Calculated properties

Crystal; Space group; System; Functional; Remark; Result
rhombohedral B4C; -; Si incorporated on the C sublattice, 3a site, fractional coordinates 0, 0, 0, growth limit where the defect forms most readily; r²SCAN with HSE06 band edges; further charges may be stable; E_form (E_F at midgap) 0.56 eV
Cr1 Ir5 Ru2; #42; -; DFT-r2SCAN; -; "Cr spin moment magnitude (with SOC) 2.44 μ_B; Ru spin moment magnitude (with SOC) 0.28 μ_B"
Ru6 Sb1 Ti5; #71; -; DFT-r2SCAN; -; "intensity reflection coefficient at 450 nm 60 %; intensity reflection coefficient at 550 nm 57 %; intensity reflection coefficient at 633 nm 56 %; intensity reflection coefficient at 650 nm 56 %"
NaKPdH2; I4mm; -; DFT-PBEsol; -; lowest optical phonon frequency at Γ (imaginary shown as negative) 86.35 cm-1